1. half-Heusler TiCoSb: DFT-PBEsol unit-cell volume 196.9 Å³, number of formula units Z 4, volume per atom 16.41 Å³
2. RbAgH2Br4 [I222]: MACE-MPA-0 (machine-learned potential) conventional cell volume (Z = 2) 485.7 Å³
3. Cd4S3Te [R3m]: Stillinger-Weber (force field) unit cell volume (hexagonal axes) 645.1 Å³, number of formula units Z 3
4. Hf4Ni4BiSb3 [P21/m]: r2SCAN+rVV10 cell volume V (Z = 2) 502.1 Å³
5. CoNiGe2Si2 [R3m]: PET-OMat-S (machine-learned potential) unit cell volume (hexagonal axes) 254.7 Å³, number of formula units Z 3
6. YMnNi [Imma]: DFT-r2SCAN unit cell volume 204.4 Å³, number of formula units Z 4, volume per atom 17.03 Å³
7. TiFe2Co4Al [P4/mmm]: DFT-r2SCAN unit-cell volume 94.96 Å³, number of atoms in the cell 8
8. ordered PbZr0.5Ti0.5O3 [P4mm]: MACE-MPA-0+D3(BJ) (machine-learned potential) volume of the unit cell (10 atoms) 139.8 Å³
9. KRbAl2S4 [Pm]: r2SCAN+D3(BJ) (remark: doubtful: it relaxed to a cell whose proportions differ from the given one's by over 8%) volume of the unit cell 226.0 Å³, number of formula units Z 1
10. LaY3O [P4/mmm]: DFT-r2SCAN unit cell volume (Z = 1) 128.0 Å³, volume per atom 25.60 Å³
11. Cd2TeS [P-4m2]: DFT-PBE cell volume (4 atoms) 124.1 Å³
12. CsPF4 [C2]: DFT (LDA) volume of the conventional unit cell (Z = 2) 217.4 Å³
13. CaPtAu2 [P4/mmm]: DFT-r2SCAN cell volume 73.07 Å³, number of formula units Z 1
14. Ru2Si [Pnma]: DFT-r2SCAN conventional cell volume 155.8 Å³, number of atoms in the cell 12
15. Ga4Te2SeS [Pm]: rev-vdW-DF2 unit cell volume 217.6 Å³, number of formula units Z 1, volume per atom 27.20 Å³
16. TlTaS3 [Pnma]: RPBE (remark: it relaxed far from the starting structure) cell volume 616.4 Å³, number of atoms in the cell 20
17. Ni3SeS [R3]: DFT-PBE conventional cell volume (hexagonal axes) 214.9 Å³, number of atoms in the cell 15, volume per atom 14.33 Å³
18. Cu3Au-type Pd3Sn: DFT (LDA) unit cell volume (4 atoms) 61.07 Å³
19. Sb2O3 [Fd-3m]: DFT-PBEsol unit cell volume 1355 Å³, number of atoms in the cell 80
20. Mg3AlBS6 [Pmn21]: PET-MAD-S 1.6 (machine-learned potential) cell volume V (22 atoms) 429.7 Å³, volume per atom 19.53 Å³
21. AgAlSe2 [Pm]: DFT-PBEsol volume of the conventional unit cell (16 atoms) 354.5 Å³
22. FePtSi2 [P4/mmm]: DFT-PBEsol volume of the unit cell (4 atoms) 49.85 Å³
23. Ca4RhZr3V8O32 [I-42m]: DFT-r2SCAN unit cell volume (96 atoms) 1210 Å³
24. HgS [P3121]: DFT-PBEsol unit cell volume 123.6 Å³, number of atoms in the cell 6